Computed values

Task: estimate the r²SCAN result for CrGa3Mg2S8 in R-3m.
Answer: magnetic moment 0.00 μB/formula unit

Q: What does r²SCAN give for Fe3RuY2 in P63/mmc?
A: The magnetic moment is 6.86 μB/formula unit.

Task: estimate the r²SCAN result for LaLi2Pt3 in P6/mmm.
Answer: magnetic moment 0.00 μB/formula unit

Q: What does r²SCAN give for Cr3FePd12 in P4/mmm?
A: The magnetic moment is 0.00 μB/formula unit.